monoclinic CsBiSiO4 (P21/m, monoclinic); DFT-r2SCAN; energy above hull: 22 meV/atom; cohesive energy: 4.92 eV/atom; density: 5.41 g/cm³; formation energy with spin-orbit coupling: -2.137 eV/atom
CdZnSnSe4 (I-4); PET-MAD-S 1.6 (machine-learned potential); lowest optical phonon at the zone centre (negative if imaginary): 60.55 cm⁻¹